Q: What does r²SCAN+rVV10 give for P-62m TaN(10-11) on Ia-3 Dy2O3(110)?
A: The minimum atom–atom distance between film and substrate is 1.94 Å and the interface dipole Δ is 2.15 eV.

Q: What does r²SCAN+rVV10 give for trigonal SiO2(10-10)/orthorhombic MgB7(011)?
A: The minimum atom–atom distance between film and substrate is 1.45 Å.

Q: What does r²SCAN+rVV10 give for P41212 SiO2(100) on F-43m LiZnN(110)?
A: The minimum atom–atom distance between film and substrate is 1.70 Å.

Q: What does r²SCAN+rVV10 give for tetragonal FePt(101)/rhombohedral RbPrSe2(10-14)?
A: The minimum atom–atom distance between film and substrate is 2.47 Å and the interface dipole Δ is 1.61 eV.

Q: What does r²SCAN+rVV10 give for tetragonal NbP(001)/cubic Cs2PbCl6(100)?
A: The minimum atom–atom distance between film and substrate is 2.50 Å.

Task: estimate the r²SCAN+rVV10 result for R-3m NaYS2(10-14) on Fd-3m Si(100), fit 3.
Answer: minimum atom–atom distance between film and substrate 2.28 Å and interface dipole Δ -1.63 eV

Task: estimate the r²SCAN+rVV10 result for rhombohedral B(10-11)/cubic PbSe(111).
Answer: minimum atom–atom distance between film and substrate 2.04 Å

Q: What does r²SCAN+rVV10 give for C15 YRh2(100)/SiO2(100) [I-42d]?
A: The minimum atom–atom distance between film and substrate is 2.17 Å.

Q: What does r²SCAN+rVV10 give for cubic PtAl(100)/cubic CaO(100)?
A: The minimum atom–atom distance between film and substrate is 1.93 Å and the interface dipole Δ is 2.99 eV.

Task: estimate the r²SCAN+rVV10 result for orthorhombic Nb3B4(001)/zinc-blende AlSb(110).
Answer: minimum atom–atom distance between film and substrate 2.50 Å and interface dipole Δ -0.346 eV

Q: What does r²SCAN+rVV10 give for L21 Co2FeAl(111)/hexagonal InGaO3(0001)?
A: The minimum atom–atom distance between film and substrate is 1.76 Å and the interface dipole Δ is -0.39 eV.

Task: estimate the r²SCAN+rVV10 result for β-Mo2N(100)/orthorhombic GeSe(100).
Answer: minimum atom–atom distance between film and substrate 2.52 Å and interface dipole Δ -0.0254 eV

Q: What does r²SCAN+rVV10 give for Fm-3m K2S(111) on Fd-3m Si(111)?
A: The minimum atom–atom distance between film and substrate is 3.24 Å.

Task: estimate the r²SCAN+rVV10 result for P-43m Cu3NbSe4(100) on P42/nmc HfO2(001).
Answer: minimum atom–atom distance between film and substrate 1.89 Å

Task: estimate the r²SCAN+rVV10 result for hexagonal NbSi2(10-10)/tetragonal ZrO2(101).
Answer: minimum atom–atom distance between film and substrate 1.99 Å and interface dipole Δ -0.444 eV

Q: What does r²SCAN+rVV10 give for hexagonal Ti2InN(0001)/cubic LaAlO3(110)?
A: The minimum atom–atom distance between film and substrate is 2.08 Å and the interface dipole Δ is 1.95 eV.

Q: What does r²SCAN+rVV10 give for bcc Na(100)/cubic Li2AgSb(100)?
A: The minimum atom–atom distance between film and substrate is 2.81 Å and the interface dipole Δ is -0.403 eV.

Q: What does r²SCAN+rVV10 give for hexagonal ZrB2(10-11)/tetragonal NbAs(001)?
A: The minimum atom–atom distance between film and substrate is 2.16 Å.

Q: What does r²SCAN+rVV10 give for R-3m Ge4As2Te7(0001) on C2/m MnPS3(001)?
A: The minimum atom–atom distance between film and substrate is 3.60 Å.

Task: estimate the r²SCAN+rVV10 result for cubic YSe(100)/tetragonal SnO(001).
Answer: minimum atom–atom distance between film and substrate 3.31 Å and interface dipole Δ -1.26 eV

Q: What does r²SCAN+rVV10 give for Pm-3m FeCo(110) on Pnma SrZrO3(001)?
A: The minimum atom–atom distance between film and substrate is 2.08 Å and the interface dipole Δ is 2.28 eV.

Q: What does r²SCAN+rVV10 give for cubic ScPt3(111)/hexagonal perovskite Ba5Ta4O15(0001)?
A: The minimum atom–atom distance between film and substrate is 2.15 Å and the interface dipole Δ is 3.07 eV.

Task: estimate the r²SCAN+rVV10 result for SiO2(001) [P41212]/tetragonal TeO2(100).
Answer: minimum atom–atom distance between film and substrate 1.63 Å

Task: estimate the r²SCAN+rVV10 result for rhombohedral CaCN2(01-12)/rhombohedral B6As(10-11).
Answer: minimum atom–atom distance between film and substrate 1.50 Å and interface dipole Δ -2.69 eV